Calculated properties

## AlSnS2 (space group I4/mcm), (100) surface, 3.9 Å film
GGA-PBEsol results
remark: doubtful
electronic density of states near the Fermi level (within about 0.2 eV): 0.415 states/eV per atom

## (10-11)-oriented V7Fe6 surface (space group R-3m), 4.0-Å-thick slab
GGA-PBEsol results
remark: doubtful
electronic density of states near the Fermi level (within about 0.2 eV): 1.487 states/eV per atom
spin polarisation of the electronic states near the Fermi level: -19.21 %
maximum atom-resolved spin moment: 2.215 μB

## (10-10)-oriented TiPt2Ga surface (space group P63/mmc), 3.6-Å-thick slab
TASK results
electronic density of states near the Fermi level (within about 0.2 eV): 0.869 states/eV per atom

## (11-20)-oriented Ta2MoCrN4 surface (space group P-6m2), 4.2-Å-thick slab
r²SCAN results
electronic density of states near the Fermi level (within about 0.2 eV): 0.553 states/eV per atom

## Ba2IrCuAl4 (space group Amm2), under biaxial strain of +1.2% in the (100) plane
GGA-PBEsol results
electronic density of states near the Fermi level (within about 0.2 eV): 0.586 states/eV per atom
strain energy: 1.961 meV per atom
average in-plane normal stress (+ tensile, − compressive): 1.179 GPa

## La3P2S (space group P-3m1), (11-20) surface, 10.5 Å film
r²SCAN results
electronic density of states near the Fermi level (within about 0.2 eV): 0.235 states/eV per atom

## YSi2 (space group P6/mmm), +1.6% uniaxial strain along [0001], other dimensions held
HSE results
electronic density of states near the Fermi level (within about 0.2 eV): 0.598 states/eV per atom
Fermi-surface average of vF: 6.590 10⁵ m/s
strain energy: 2.231 meV per atom
σ (uniaxial, tension positive): 1.845 GPa

## (101)-oriented Zr4IrPt surface (space group P4/mcc), 8.4-Å-thick slab
SG4 results
electronic density of states near the Fermi level (within about 0.2 eV): 1.138 states/eV per atom

## Zn2PbAs3 (space group Cm)
HSE results
electronic density of states near the Fermi level (within about 0.2 eV): 0.352 states/eV per atom

## TiRh2, (010) film, about 12 Å thick, with Ta for the outermost Ti
HSE results
electronic density of states near the Fermi level (within about 0.2 eV): 0.324 states/eV per atom

## W2Hf2C3 (space group C2/m)
r²SCAN results
electronic density of states near the Fermi level (within about 0.2 eV): 0.382 states/eV per atom

## CaCu2GeSi (space group I4mm)
GGA-PBEsol results
electronic density of states near the Fermi level (within about 0.2 eV): 0.303 states/eV per atom
Voigt–Reuss–Hill shear modulus: 51.49 GPa
polycrystalline Young's modulus (Hill): 130.9 GPa
single-crystal elastic constant C11: 176.0 GPa
single-crystal elastic constant C12: 28.51 GPa
single-crystal elastic constant C13: 70.66 GPa

## TiMn4In (space group F-43m)
r²SCAN results
remark: doubtful
electronic density of states near the Fermi level (within about 0.2 eV): 0.505 states/eV per atom
spin polarisation of the electronic states near the Fermi level: 22.39 %
Voigt–Reuss–Hill shear modulus: 53.02 GPa
polycrystalline Young's modulus (Hill): 132.0 GPa
single-crystal elastic constant C11: 149.2 GPa
single-crystal elastic constant C12: 54.82 GPa

## LuAuIn (space group P-62m)
vdW-DF2 results
electronic density of states near the Fermi level (within about 0.2 eV): 0.321 states/eV per atom

## Sc4In2CN (space group P-3m1)
mBEEF results
electronic density of states near the Fermi level (within about 0.2 eV): 0.402 states/eV per atom

## cubic perovskite SrNbO3, +1.6% biaxial strain parallel to (111), zero out-of-plane strain
GGA-PBEsol results
electronic density of states near the Fermi level (within about 0.2 eV): 0.245 states/eV per atom
strain energy: 7.880 meV per atom
average in-plane normal stress (+ tensile, − compressive): 6.227 GPa